DFT results

Task: estimate the HISS result for MgZnSn2As4 in I-4.
Answer: electron effective mass m* 0.08 m₀

Task: estimate the PBEsol result for ordered Mg₀.₅Zn₀.₅Se in P3m1, trigonal.
Answer: lowest optical phonon frequency at Γ (imaginary shown as negative) 50.13 cm^-1, one-third of the trace of the high-frequency dielectric tensor 6.013 and directionally averaged long-wavelength refractive index 2.452

Q: What does r2SCAN give for Nb4GeC2 in Cmcm?
A: The small-sphere absorption in water over the 400–700 nm range is 14 μm²/μm³ and the small-sphere absorption in water over the 700–1350 nm range is 4.1 μm²/μm³.

Q: What does r2SCAN+rVV10 give for Al2SbAs in P-4m2 (at 600 K)?
A: The phonon frequency below which 50% of the heat is carried is 58 cm^-1 and the phonon frequency below which 90% of the heat is carried is 111 cm^-1.

Task: estimate the r2SCAN result for Sn₃Ca₅ in I4/mcm, tetragonal.
Answer: total spin moment (SOC included) 0.41 μB per formula unit

Task: estimate the PBEsol result for ordered Mg₀.₂Hg₀.₄Zn₀.₄S in R3m, rhombohedral.
Answer: bulk elastic modulus 65 GPa

Q: What does HSE06 give for Sn₃AgBa₄O₁₂ in Im3̄m, cubic?
A: The highest Ag on-site moment magnitude within atom-centered spheres is 0.34 μB and the highest O on-site moment magnitude within atom-centered spheres is 0.13 μB.

Q: What does HSE06+SOC give for electrons in wurtzite BeTe in P63mc?
A: The thermopower at 600 K for a doping level of 1e+18 cm⁻³ is -678 μV K⁻¹, the thermopower at 600 K for a doping level of 1e+19 cm⁻³ is -481 μV K⁻¹, the thermopower at 600 K for a doping level of 1e+20 cm⁻³ is -291 μV K⁻¹ and the thermopower at 600 K for a doping level of 1e+21 cm⁻³ is -129 μV K⁻¹.

Q: What does HSE06 give for a (001) film of ScSe₂ (about 10 Å thick)?
A: The ionization potential is 5.74 eV.

Task: estimate the r2SCAN result for Cd₃Zr in Pm3̄m, cubic.
Answer: principal EFG component V_zz at the Zr site 0.00 ×10²¹ V/m², principal EFG component V_zz at the Cd site 9.64 ×10²¹ V/m² and Cd quadrupolar asymmetry parameter η_Q 0.00

Task: estimate the r2SCAN result for Al2(SeO4)3 in R-3 (at 600 K).
Answer: Λ_median of heat-carrying phonons 7.1 nm, median group speed of heat-conducting phonon modes 2.8 km s⁻¹ and median τ_ph (heat carriers) 2.1 ps

Task: estimate the HSE06 result for ordered Mg₀.₅Cd₀.₅Se in P4̄m2, tetragonal.
Answer: formation energy -1.08 eV/atom

Q: What does r2SCAN give for Au₃Zr₅ in P6₃/mcm, hexagonal?
A: The number of electrons in occupied 4d states per Zr atom is 3.1, the DOS-weighted average of E − E_F over occupied Zr 4d states is -1.77 eV, the number of electrons in occupied 5d states per Au atom is 9.4 and the DOS-weighted average of E − E_F over occupied Au 5d states is -5.42 eV.

Task: estimate the r2SCAN result for PtCoLa₄ in C2/c, monoclinic.
Answer: interband ε_2 averaged over 800–2500 nm 36

Task: estimate the r2SCAN result for Ga₈As₇N in F4̄3m, cubic.
Answer: ε′(633 nm) 12 and imaginary part of the dielectric function at 633 nm 2.9

Q: What does r2SCAN+U give for VTaBa₂O₆ in I4/mmm, tetragonal?
A: The formation energy relative to the convex hull is 0.0 meV per atom, the theoretical density is 7.52 g/cm3 and the ΔE_f with SOC is -3.225 eV/atom.